First-principles data

| compound | space group | method | result |
|---|---|---|---|
| BaSn5 | P6/mmm | r2SCAN+rVV10 | cell volume 178.3 Å³; number of atoms in the cell 6; volume per atom 29.71 Å³ |
| TiRhIr4 | Cmmm | r²SCAN | cell volume (Z = 2) 170.6 Å³ |
| BaGeP2 | I-42d | PET-OMAD-S (machine-learned potential) | cell volume (Z = 4) 402.8 Å³ |
| Zn3SSeTe | P3m1 | GGA-PBEsol | cell volume 113.3 Å³; number of atoms in the cell 6; volume per atom 18.89 Å³ |
| SrAcFeTaO6 | P1 | r2SCAN+U | cell volume (10 atoms) 132.6 Å³ |
| Sr4GeTeI2 | P2/m | HSE | cell volume 313.2 Å³; number of formula units Z 1 |
| Re2NiRu | Cmcm | r²SCAN | cell volume 212.2 Å³; number of atoms in the cell 16 |
| Mg14ZrNi | P-6m2 | r²SCAN | cell volume (16 atoms) 339.7 Å³ |
| CoSi | Pmmn | r²SCAN | cell volume 43.80 Å³; number of formula units Z 2 |
| Mn11IrRh3 | Fm-3m | GGA-PBE | cell volume (Z = 8) 1753 Å³ |
| Ga2SeS | P-6m2 | PBEsol+D3(BJ) | cell volume 175.4 Å³; number of formula units Z 2 |
| YAgP | P-6m2 | SevenNet-0 (machine-learned potential) | cell volume (Z = 1) 61.77 Å³ |